La2RuAlO6 in I4/m by WC (remark: another spin order may be lower) → total spin moment 0.98 μB per formula unit